First-principles data

We ran r2SCAN on the strontium lanthanum tantalum oxide Sr2LaTaO6 in C2/m and found that its ΔE(VB1–VB2) is 0.04 eV.
We ran r2SCAN on AgBiMo2O8 in I-4m2 and found that its ΔE(VB1–VB2) is 0.53 eV.
When FrCuO2 in Cmcm is calculated with r2SCAN, the ΔE(VB1–VB2) is 0.02 eV.
When Ho(SeO3)Cl in Pnma is calculated with r2SCAN, the ΔE(VB1–VB2) is 0.00 eV.
We ran r²SCAN+rVV10 on C11H12BrClN2O2 in P-1 and found that its ΔE(VB1–VB2) is 0.16 eV.
We ran r²SCAN+rVV10 on TlPdPaSe3 in Cmcm and found that its ΔE(VB1–VB2) is 0.00 eV.
When Ag6Se2S in P4_2/mnm is calculated with r2SCAN, the ΔE(VB1–VB2) is 0.00 eV.
We ran r²SCAN+rVV10 on C7H8ClN3O4S2 in P21 and found that its ΔE(VB1–VB2) is 0.00 eV.
We ran r²SCAN+rVV10 on Cs4BrCl3 in Pm-3m and found that its ΔE(VB1–VB2) is 0.00 eV.
We ran r2SCAN on the strontium gallium arsenide SrGa2As2 in P2/m and found that its ΔE(VB1–VB2) is 0.38 eV.
We ran r²SCAN+rVV10 on C5H9N2O4P in P21 and found that its ΔE(VB1–VB2) is 0.00 eV.
We ran r²SCAN+rVV10 on cubic K2TeBr6 in Fm-3m and found that its ΔE(VB1–VB2) is 0.47 eV.
We ran r²SCAN+rVV10 on the lithium strontium scandium chloride LiSrScCl6 in P-31c and found that its ΔE(VB1–VB2) is 0.00 eV.
We ran r2SCAN on zincblende lanthanum nitride and found that its ΔE(VB1–VB2) is 0.00 eV.
We ran r2SCAN on Na3MoO3F3 in R3 and found that its ΔE(VB1–VB2) is 0.05 eV.
We ran r²SCAN+rVV10 on the potassium sodium indium bromide K2NaInBr6 in P2_1/c and found that its ΔE(VB1–VB2) is 0.00 eV.
We ran r²SCAN+rVV10 on CsSbS6 in P21/c and found that its ΔE(VB1–VB2) is 0.00 eV.
We ran r2SCAN on the calcium lead uranium oxide CaPb2UO6 in P2_1/c and found that its ΔE(VB1–VB2) is 0.00 eV.
When the thallium strontium yttrium chloride TlSrYCl6 in P-31c is calculated with r²SCAN+rVV10, the ΔE(VB1–VB2) is 0.33 eV.
We ran r2SCAN on Ca2LaSbO6 in P21/c and found that its ΔE(VB1–VB2) is 0.07 eV.
We ran r²SCAN+rVV10 on C10H17N7O2 in P-1 and found that its ΔE(VB1–VB2) is 0.01 eV.
We ran r²SCAN+rVV10 on CdZnSe2 in R3m and found that its ΔE(VB1–VB2) is 0.00 eV.
We ran r²SCAN+rVV10 on the potassium silver iodide K5AgI4 in I4/mmm and found that its ΔE(VB1–VB2) is 2.13 eV.
We ran r2SCAN on ordered Hf0.5Zr0.5IrAs in Pm and found that its ΔE(VB1–VB2) is 0.00 eV.
When BaTiGeO5 in C2/c is calculated with r2SCAN, the ΔE(VB1–VB2) is 0.01 eV.
When TlReO2F4 in P-421m is calculated with r²SCAN+rVV10, the ΔE(VB1–VB2) is 0.13 eV.
When the potassium lanthanum yttrium sulfide K2LaYS4 in P2/m is calculated with r²SCAN+rVV10, the ΔE(VB1–VB2) is 0.00 eV.
When Er2(SO4)3 in Pbcn is calculated with r2SCAN, the ΔE(VB1–VB2) is 0.00 eV.
We ran r²SCAN+rVV10 on cesium magnesium tribromide in P6_3/mmc and found that its ΔE(VB1–VB2) is 0.14 eV.
We ran r2SCAN on NaRhGeO4 in Imma and found that its ΔE(VB1–VB2) is 0.00 eV.
We ran r²SCAN+rVV10 on Sr5N2Se2 in C2/m and found that its ΔE(VB1–VB2) is 0.09 eV.
We ran r²SCAN+rVV10 on Rb2CaCeSe4 in P2/m and found that its ΔE(VB1–VB2) is 0.06 eV.